| Compound | Space group | Functional | Result |
|---|---|---|---|
| C2H6Hg | P21/c | HSE06+D3 | unit cell volume 202.5 Å³; number of atoms in the cell 18 |
| Ag3SbCl2F6 | C2/m | r²SCAN | unit cell volume 439.7 Å³; number of atoms in the cell 24; volume per atom 18.32 Å³ |
| NiBaP2 | Cmcm | r²SCAN | unit cell volume 354.2 Å³; number of formula units Z 4; volume per atom 22.14 Å³ |
| GaHfSb | P4/nmm | PET-OMat-S (machine-learned potential) | unit cell volume (Z = 2) 129.9 Å³; volume per atom 21.65 Å³ |
| CuSiSbS | R3m | GGA-PBEsol | unit cell volume (hexagonal axes) 255.4 Å³; number of formula units Z 3; volume per atom 21.29 Å³ |
| Zn3HgAg2Tl2As4Se12 | P1 | r²SCAN | unit cell volume 688.1 Å³; number of formula units Z 1 |
| GeI3 | R-3 | rev-vdW-DF2 | unit cell volume (hexagonal axes, 24 atoms) 1017 Å³ |
| Al4Ni3Pt | R3 | GGA-PBEsol | unit cell volume (hexagonal axes) 304.2 Å³; number of formula units Z 3 |
| Cu6Ba3Si2Ge | C2/m | r²SCAN | unit cell volume (24 atoms) 515.8 Å³ |
| CoSe | P63/mmc | MACE-MPA-0 (machine-learned potential) | unit cell volume 60.04 Å³; number of atoms in the cell 4 |
| Cr7C3 | Pnma | vdW-DF2 | unit cell volume 397.2 Å³; number of atoms in the cell 40 |
| GaAgSc | P-6m2 | HSE | unit cell volume (Z = 1) 55.84 Å³; volume per atom 18.61 Å³ |
| Ti2SiO6 | C2 | rigid-ion Morse (force field) | unit cell volume (18 atoms) 298.7 Å³; volume per atom 16.59 Å³ |
| AuRbF6 | R-3 | GGA-PBEsol | unit cell volume (hexagonal axes) 386.6 Å³; number of formula units Z 3 |
| Sc2AlN3 | P-3m1 | GGA-PBEsol | unit cell volume 145.8 Å³; number of formula units Z 2; volume per atom 12.15 Å³ |
| Mo3HfS8 | P-6m2 | r2SCAN+D3(BJ) | unit cell volume (12 atoms) 225.6 Å³; volume per atom 18.80 Å³ |